Calculated properties

compound; space group; theory; result
Mo3Nb; Immm, orthorhombic; HSE06; "unit cell volume 254.7 Å³; number of atoms in the cell 16"
CaLaO2; I41/amd, tetragonal; r2SCAN; "unit cell volume 249.4 Å³; number of formula units Z 4"
Bi4Rh4SSe3; R3, rhombohedral; PET-OMat-S+D3(BJ) (machine-learned potential); "unit cell volume (hexagonal axes, 36 atoms) 737.4 Å³; volume per atom 20.48 Å³"
Ge2HfSi; R3m, rhombohedral; PBEsol; "unit cell volume (hexagonal axes, Z = 3) 292.1 Å³; volume per atom 24.35 Å³"
GaO3Si; P43212, tetragonal; r2SCAN; "unit cell volume 616.8 Å³; number of formula units Z 8"
Ba2Ca7Se3Te6; Cm; LDA; unit cell volume (Z = 2) 1090 Å³
CCu3S4; I-42m, tetragonal; r2SCAN; unit cell volume (16 atoms) 245.4 Å³
Hf3La4O12; R-3, rhombohedral; MACE-MPA-0 (machine-learned potential); "unit cell volume (hexagonal axes) 785.5 Å³; number of atoms in the cell 57"
Ba2Pd2Pt2Sb3; I-4m2, tetragonal; OFR2; "unit cell volume 449.2 Å³; number of atoms in the cell 18"
C5GeSi4; R3m, rhombohedral; GFN1-xTB (tight binding); unit cell volume (hexagonal axes, 30 atoms) 344.0 Å³
LiFe(SO4)2; P21/c; r2SCAN; unit cell volume (24 atoms) 272.4 Å³
MgCdZn2Se2S2; Cm; HISS+SOC; "unit cell volume 371.8 Å³; number of formula units Z 2"